First-principles data

Cr3GaC2 in P63/mmc, #194, (20-21) surface plane by r²SCAN -> surface energy 1.73 J/m^2
Cd2ZnSeTe2 in Cmc21, #36, (100) surface plane, 13.2 Å thick layer by r2SCAN+D3(BJ)-ATM -> surface energy 0.36 J/m^2
Ta5AlSb2 in I4/mcm, #140, (101) surface plane by GGA-PBEsol -> surface energy 1.80 J/m^2
LaAg2Bi2 in Cmcm, (151) surface by r2SCAN+rVV10 -> surface energy 0.84 J/m^2
MgPtTeO6 in P321, #150, (03-31) surface plane by r²SCAN (remark: may be polar) -> surface energy 1.60 J/m^2
CsY2Te3 in P-3m1, (01-11) surface by r2SCAN+rVV10 -> surface energy 0.53 J/m^2
NpOs2 in Fd-3m, (100) surface, ending in half a plane of Os over Np by r²SCAN -> surface energy 2.51 J/m^2
GeS in R3m, (11-20) surface, 5.6 Å film by DFT-LDA (remark: doubtful: it includes the strain energy of another functional's geometry) -> surface energy 0.67 J/m^2
Cu2Ru3O8 in C2/m, (310) surface, ending in O over RuO by r²SCAN -> surface energy 0.92 J/m^2
Th3ZrC4 in R-3m, (01-15) surface by r²SCAN -> surface energy 1.12 J/m^2
TiW3 in Fm-3m, #225, (211) surface plane by r²SCAN -> surface energy 3.37 J/m^2
TiPt in P4/mmm, #123, (110) surface plane, 17.7 Å thick layer by SCAN+rVV10 (remark: doubtful: it includes the strain energy of another functional's geometry) -> surface energy 2.69 J/m^2
Sb3Te2 in R-3m, #166, (01-18) surface plane by r2SCAN+rVV10 -> surface energy 0.40 J/m^2
V4Ni12Cu3Ga in P21/m, #11, (001) surface plane by r²SCAN -> surface energy 1.28 J/m^2
Sr2Pd4P3 in I-4m2, #119, (112) surface plane by r²SCAN -> surface energy 1.01 J/m^2
Ba2Zn2Sb2O in P63/mmc, (0001) surface by r2SCAN+rVV10 -> surface energy 0.67 J/m^2
Pd5GaP in P4/mmm, (101) surface, ending in half a plane of Pd over Pd and Pd by r²SCAN -> surface energy 1.47 J/m^2
PdAuIn2 in Fm-3m, (110) surface, 11.7 Å film by rev-vdW-DF2 (remark: doubtful: it includes the strain energy of another functional's geometry) -> surface energy 0.64 J/m^2
CoNi2 in Immm, #71, (001) surface plane, 11.0 Å thick layer by MEAM (force field) -> surface energy 2.02 J/m^2
Ba2Au6Ge3 in P-62m, (10-10) surface, 13.6 Å film by r2SCAN+SOC (remark: doubtful: it includes the strain energy of another functional's geometry) -> surface energy 0.51 J/m^2
chalcopyrite BeSnAs2, (102) surface plane by r²SCAN -> surface energy 0.87 J/m^2
KHo2CuSe4 in Cmcm, (130) surface by r2SCAN+rVV10 -> surface energy 0.59 J/m^2
LiPd2Be15 in R-3m, #166, (0001) surface plane by r²SCAN -> surface energy 2.08 J/m^2
Fe8Ga2Si in C2/m, (010) surface by r²SCAN -> surface energy 1.97 J/m^2